formula & symmetry & method & result \\
\hline
Cs2CaH4 & I4/mmm & GW (G0W0@r2SCAN) & calculated lowest direct bandgap 5.62 eV; Z factor at the valence band edge 0.78; renormalisation factor Z at the conduction-band minimum 0.83; bandgap calculated with spin–orbit coupling (SOC) 5.60 eV; calculated SOC-corrected minimum direct gap 5.62 eV \\
perovskite YTiO3 & Pnma & PBEsol & shear modulus of a randomly oriented polycrystal 84.7 GPa; E_iso 223 GPa; Poisson's ratio of a randomly oriented polycrystal 0.314; C11 340 GPa; C12 147 GPa; C13 170 GPa \\
PrRh2Ge2 & I4/mmm, No. 139 & r²SCAN & ratio of absorption cross-section to particle volume for a small sphere suspended in water at wavelengths of 400 to 700 nm 18 μm²/μm³; ratio of absorption cross-section to particle volume for a small sphere suspended in water at wavelengths of 700 to 1350 nm 6.2 μm²/μm³ \\
Mo2Si & I4/mcm & r²SCAN & a-axis resistivity at 300 K 50 uOhm cm; resistivity ρc at T = 300 K 21 uOhm cm \\
SmMg2Pt & Cmcm, No. 63 & r²SCAN & D_calc 7.35 g cm⁻³; energy above the lowest-energy combination of other phases -8 meV per atom; DOS at EF 0.57 per eV per atom \\
Ga2CrO5 & P2/m, No. 10 & r2SCAN+U & ΔHf -2.11 eV/atom \\
In3AlN2Sb2 & Amm2, No. 38 & PBEsol & density of electronic states g(E) within roughly 0.4 eV on either side of the Fermi level 0.294 states/eV per atom \\
Cu3Al & P6_3/mmc, No. 194 & r²SCAN & EFG Vzz (Cu) 1.09 ×10²¹ V/m²; η of the EFG at Cu 0.97; Cu quadrupolar coupling constant CQ (absolute value) 5.79 MHz; highest Cu NQR frequency 3.32 MHz; EFG Vzz (Al) -0.07 ×10²¹ V/m²; η of the EFG at Al 0.00 \\